First-principles data

According to r2SCAN with hybrid band edges, an amorphous ZnO0.73N0.18 gate dielectric on monolayer WS2 (remark: a learned potential made the glass; this method failed its lab check) has a conduction-edge offset (insulator relative to the semiconductor) of 0.245 eV and a valence-edge offset (hole barrier) of -0.177 eV.
At the r2SCAN+rVV10 with HSE06 band edges level, Pm-3m ZrIr3(110) on R3m BaTiO3(11-20) (remark: this method failed a lab check: a barrier's change between two metals on one substrate) shows an n-type SBH of 0.20 eV and a p-type SBH of 3.46 eV.
At the r2SCAN+rVV10 with HSE06 band edges level, the Cr3C2(001)/ScAlO3(001) interface (remark: this method failed a lab check: a barrier's change between two metals on one substrate) shows an n-type SBH of 2.43 eV and a p-type SBH of 4.10 eV.
At the r2SCAN with HSE06 band edges level, a film of ZrCr2 on 3C-SiC(110) (remark: this method failed its lab check) shows an n-type SBH of 0.23 eV and a p-type SBH of 2.00 eV.
According to r2SCAN+rVV10 with HSE06 band edges, monolayer TiS3 contacted by TiTe2 (remark: this method failed a lab check: a barrier's change between two contacts, against spectra) has an n-type SBH of 0.415 eV and a p-type SBH of 0.70 eV.
According to r2SCAN+rVV10 with HSE06 band edges, the V(100)/CsPbF3(100) interface (remark: this method failed a lab check: a barrier's change between two metals on one substrate) has an n-type SBH of 1.36 eV and a p-type SBH of 1.41 eV.
According to r2SCAN+rVV10 with HSE06 band edges, the TaGe2(0001)/BaAgSb(0001) interface (remark: this method failed a lab check: a barrier's change between two metals on one substrate) has an n-type SBH of 0.79 eV and a p-type SBH of -0.43 eV.
According to r2SCAN with HSE06 band edges, NiBi2 on H-terminated diamond(001) (remark: this method failed its lab check) has an n-type SBH of 4.90 eV and a p-type SBH of 0.40 eV.
According to r2SCAN with hybrid band edges, an amorphous La0.9Si0.1O1.55 gate dielectric on Si (remark: a learned potential made the glass; this method failed its lab check) has a conduction-edge offset (insulator relative to the semiconductor) of 1.986 eV and a valence-edge offset (hole barrier) of 2.338 eV.
At the r2SCAN+rVV10 with HSE06 band edges level, Sb(0001) on ScN(001) (rock salt structure) shows an n-type SBH of 0.48 eV.
According to r2SCAN+rVV10 with HSE06 band edges, the ZrSi2(010)/IrAs3(100) interface (remark: this method failed a lab check: a barrier's change between two metals on one substrate) has an n-type SBH of 1.04 eV and a p-type SBH of -0.31 eV.
At the r2SCAN+rVV10 with HSE06 band edges level, the Zn(0001)/CuGaSe2(101) interface (remark: this method failed a lab check: a barrier's change between two metals on one substrate) shows an n-type SBH of 0.40 eV and a p-type SBH of 0.97 eV.
At the r2SCAN+rVV10 with HSE06 band edges level, the IrGe4(10-11)/MgSe2(100) interface (remark: this method failed a lab check: a barrier's change between two metals on one substrate) shows an n-type SBH of 1.74 eV and a p-type SBH of 0.925 eV.
According to r2SCAN+rVV10 with HSE06 band edges, the SrSn(010)/rhombohedral InSe(0001) interface (remark: this method failed a lab check: a barrier's change between two metals on one substrate) has an n-type SBH of -0.530 eV and a p-type SBH of 1.65 eV.
According to r2SCAN+rVV10 with HSE06 band edges, Zn(0001) on an orthorhombic perovskite-structured YAlO3(001) substrate has an n-type SBH of 3.43 eV.
According to r2SCAN+rVV10 with HSE06 band edges, the CuS(0001)/RbNdO2(0001) interface (remark: this method failed a lab check: a barrier's change between two metals on one substrate; 4f levels left out) has an n-type SBH of 4.07 eV and a p-type SBH of 0.72 eV.